Calculated properties

Q: What does PBEsol+DMFT give for intermetallic Ta2Mo (Cmcm, #63)?
A: The Sommerfeld coefficient γ is 5.979 mJ/(mol K²).

Task: estimate the PBEsol+DMFT result for intermetallic Pd3Mg (I4/mmm, #139).
Answer: Sommerfeld coefficient γ 4.820 mJ/(mol K²)

Task: estimate the PBEsol+DMFT result for Ni2B (I4/mcm).
Answer: Sommerfeld coefficient γ 5.535 mJ/(mol K²)

Task: estimate the PBEsol+DMFT result for a (11-20) slab of Ta2NbVN4 (tantalum niobium vanadium nitride) (P-6m2, #187) (slab thickness = 5.8 Å).
Answer: Sommerfeld coefficient γ 19.744 mJ/(mol K²)

Task: estimate the PBEsol+DMFT result for intermetallic WNi4 (I4/m, #87).
Answer: Sommerfeld coefficient γ 13.720 mJ/(mol K²)

Task: estimate the PBEsol+DMFT result for Mo2VSe2Te4 (P3m1) (+2% biaxial strain in the (0001) plane).
Answer: Sommerfeld coefficient γ 22.869 mJ/(mol K²)

Q: What does PBEsol+DMFT give for intermetallic Ti2CoAl5 (P4/mmm, #123) (at p = 3 GPa)?
A: The Sommerfeld coefficient γ is 19.728 mJ/(mol K²).

Task: estimate the PBEsol+DMFT result for intermetallic Rh6NiPt (Cmmm, #65).
Answer: Sommerfeld coefficient γ 43.648 mJ/(mol K²)

Task: estimate the PBEsol+DMFT result for intermetallic Sc3Fe2Cu (P4/mmm, #123).
Answer: Sommerfeld coefficient γ 19.026 mJ/(mol K²)

Q: What does PBEsol+DMFT give for the (010) surface of FeGaGe (Fddd) (8.5 Å film)?
A: The Sommerfeld coefficient γ is 42.03 mJ/(mol K²).

Task: estimate the PBEsol+DMFT result for Nb2MoS2Se4 (P3m1) (-1.2% uniaxial strain along [11-20]).
Answer: Sommerfeld coefficient γ 16.236 mJ/(mol K²)

Q: What does PBEsol+DMFT give for intermetallic Ti2Fe3Al (P4/mmm, #123) (at the lattice parameters of V2Fe3Al)?
A: The Sommerfeld coefficient γ is 13.896 mJ/(mol K²).

Q: What does PBEsol+DMFT give for FeB-type MnB (Pnma, #62)?
A: The Sommerfeld coefficient γ is 19.568 mJ/(mol K²).
Measurements on it find a Sommerfeld coefficient of 5.48 mJ/(mol K²).

Q: What does PBEsol+DMFT give for intermetallic Rh2PdZn3 (P4/mmm, #123)?
A: The Sommerfeld coefficient γ is 6.036 mJ/(mol K²).

Q: What does PBEsol+DMFT give for Ni2AuSi (nickel gold silicide) (P4/mmm, #123)?
A: The Sommerfeld coefficient γ is 8.068 mJ/(mol K²).

Q: What does PBEsol+DMFT give for TiIr2Ni (I-4m2) (on the lattice of TiCo2Ni)?
A: The Sommerfeld coefficient γ is 15.048 mJ/(mol K²).

Q: What does PBEsol+DMFT give for a (10-10) slab of NiAs-type PdTe (slab thickness = 3.6 Å)?
A: The Sommerfeld coefficient γ is 3.462 mJ/(mol K²).

Q: What does PBEsol+DMFT give for intermetallic MoGa (I41/amd, #141) (at the lattice parameters of CrGa)?
A: The Sommerfeld coefficient γ is 3.170 mJ/(mol K²).

Q: What does PBEsol+DMFT give for Y2RuSi2 (yttrium ruthenium silicide) (P4/mbm, #127)?
A: The Sommerfeld coefficient γ is 6.325 mJ/(mol K²).

Task: estimate the PBEsol+DMFT result for ordered Ta1.5Nb0.5Re (P4/mmm, #123).
Answer: Sommerfeld coefficient γ 2.907 mJ/(mol K²)

Task: estimate the PBEsol+DMFT result for Ta2Cr3C2N3 (P3m1, #156).
Answer: Sommerfeld coefficient γ 8.31 mJ/(mol K²)

Task: estimate the PBEsol+DMFT result for Ni5AlSe2 (nickel aluminum selenide) (I4/mmm, #139).
Answer: Sommerfeld coefficient γ 14.168 mJ/(mol K²)

Q: What does PBEsol+DMFT give for intermetallic Sc5Ni (C2/m, #12) (at p = 4 GPa)?
A: The Sommerfeld coefficient γ is 19.560 mJ/(mol K²).

Q: What does PBEsol+DMFT give for intermetallic Cu2RhAl3 (Cmmm, #65)?
A: The Sommerfeld coefficient γ is 3.144 mJ/(mol K²).

Task: estimate the PBEsol+DMFT result for Co2InGe2 (P-3m1).
Answer: Sommerfeld coefficient γ 5.480 mJ/(mol K²)

Task: estimate the PBEsol+DMFT result for CoBiS (cobalt bismuth sulfide) (Pmn21, #31).
Answer: Sommerfeld coefficient γ 3.174 mJ/(mol K²)

Q: What does PBEsol+DMFT give for Ti2GaN (titanium gallium nitride) (P63/mmc, #194)?
A: The Sommerfeld coefficient γ is 4.960 mJ/(mol K²).

Q: What does PBEsol+DMFT give for Pd3Se4 (palladium selenide) (C2/m, #12) (-1% uniaxial deformation along [100])?
A: The Sommerfeld coefficient γ is 7.392 mJ/(mol K²).

Task: estimate the PBEsol+DMFT result for intermetallic W5Co (Cmmm, #65) (uniaxial ε_[100] = -2.25%, ε⊥ = 0).
Answer: Sommerfeld coefficient γ 35.640 mJ/(mol K²)

Q: What does PBEsol+DMFT give for C11b NbSi2 (strained +4.5% in shear between [100] and [001])?
A: The Sommerfeld coefficient γ is 2.301 mJ/(mol K²).
Measurements on unstrained NbSi2 (P6222) find a Sommerfeld coefficient of 3.45 mJ/(mol K²) (low-temperature specific heat).

Task: estimate the PBEsol+DMFT result for Zr3NbN4 (zirconium niobium nitride) (Pmm2, #25).
Answer: Sommerfeld coefficient γ 7.240 mJ/(mol K²)

Q: What does PBEsol+DMFT give for RuIrGe2 (Pmc21)?
A: The Sommerfeld coefficient γ is 3.304 mJ/(mol K²).